Computed values

monoclinic RuS3O9 [Cc] was studied in r2SCAN meta-GGA, where its 44 component of the elastic stiffness tensor in Voigt notation equals 13.1 GPa, its 55 component of the elastic stiffness tensor in Voigt notation equals 24.1 GPa, its 66 component of the elastic stiffness tensor in Voigt notation equals 24.8 GPa, its 15 component of the elastic stiffness tensor in Voigt notation equals -10.0 GPa, its 25 component of the elastic stiffness tensor in Voigt notation equals -5.8 GPa and its 35 component of the elastic stiffness tensor in Voigt notation equals 3.4 GPa.
Within r2SCAN meta-GGA, triclinic InAg2AsS4 [P1] (remark: signs depend on the cell's orientation) is found to have a piezoelectric coefficient e21 of 0.46 C/m2, a piezoelectric coefficient e22 of 0.70 C/m2, a piezoelectric coefficient e23 of 0.46 C/m2, a piezoelectric coefficient e24 of -0.34 C/m2, a piezoelectric coefficient e25 of 0.15 C/m2 and a piezoelectric coefficient e26 of 0.01 C/m2.
Within Boltzmann equation in r2SCAN, with Ba's mass set to 40, orthorhombic MgCaBaP2 [Cmc21] (temperature: 300, mass of: Ba, mass: 40.0) is found to have an orientation-averaged phonon thermal conductivity at 300 K from the Boltzmann transport equation using r²SCAN and a modified mass for one element of 3.48 W/mK, a phonon thermal conductivity κph in the highest-κ direction at 300 K, from the Boltzmann equation with r2SCAN and a modified mass for one element of 4.60 W/mK, a smallest principal component of the lattice thermal conductivity tensor at 300 K from the Boltzmann transport equation with r²SCAN and a modified mass for one element of 2.65 W/mK, a κL,max/κL,min at 300 K (r²SCAN, BTE, mass of one element modified) of 1.73, an orientationally averaged lattice thermal conductivity κl at 300 K with monoisotopic elements and mass substitution on one species (Peierls–Boltzmann equation, r2SCAN) of 3.51 W/mK and an average frequency-normalised phonon broadening at 300 K from Boltzmann transport in r2SCAN with a modified mass for one element of 1.39 %.
C3Si11 [R3m] was studied in PET-OMAD-S (machine-learned potential), where its V/N equals 15.4 Å^3/atom.
Within r2SCAN+rVV10 with HSE06 band edges, the HfSe3(001)/ThOSe(001) interface is found to have a valence band lineup (HfSe3 measured from ThOSe) of 0.58 eV and a conduction band lineup (HfSe3 measured from ThOSe) of 0.10 eV.
Cu2CdGeSSe3 [Cm] was studied in DFT (PBEsol), where its bulk modulus K equals 69 GPa.
the In0.75Ga0.25P/AlAs0.8125P0.1875 heterojunction grown on GaAs(001) was studied in HSE06 with spin–orbit coupling, where its conduction band lineup (AlAs0.8125P0.1875 measured from In0.75Ga0.25P) equals 0.119 eV, its valence band lineup (In0.75Ga0.25P measured from AlAs0.8125P0.1875) equals 0.225 eV, its calculated band gap of In0.75Ga0.25P equals 1.615 eV and its calculated band gap of AlAs0.8125P0.1875 equals 1.959 eV.
InGa4Al2P7 [R3m] was studied in DFT (PBEsol), where its lowest q = 0 optical phonon frequency ν_opt (minus sign if imaginary) equals 40.78 cm-1.
monoclinic Mg7Ce4Ge6 [C2/m] was studied in r2SCAN meta-GGA, where its average volume of cerium atoms by Bader partitioning equals 23.9 Å³, its average volume of magnesium atoms by Bader partitioning equals 7.5 Å³ and its average volume of germanium atoms by Bader partitioning equals 41.2 Å³.
Cs3Pm2AcTe6 [C2/m] was studied in HSE06 hybrid DFT (remark: 4f levels left out), where its calculated lowest direct bandgap equals 2.54 eV, its calculated band gap with SOC equals 1.81 eV and its calculated minimum direct band gap with spin-orbit coupling equals 2.40 eV.
Within HSE06 hybrid DFT, cubic hafnium(IV) sulfide [Fd-3m] is found to have an ε_inf of 6.69, a n of 2.59, a birefringence δ of 0.000, a reflectivity below the band gap of 0.196 and an electronic polarizability αe of 10.9 Å³ per formula unit. Experimentally, HfS2 (CdI2 type, P-3m1) has an electronic permittivity of 6.2 (in the basal plane, 298 K, infrared reflectance). Experimentally, HfS2 (P-3m1) has a refractive index of 2.49.
A substitutional yttrium impurity at the hafnium site next to a substitutional yttrium impurity at the hafnium site in monoclinic hafnium(IV) oxide [P21/c] was studied in r2SCAN meta-GGA, where its lowest energy found at a separation of 4.54 Å relative to the nearest-neighbor pair (charge state -2) equals -0.06 eV.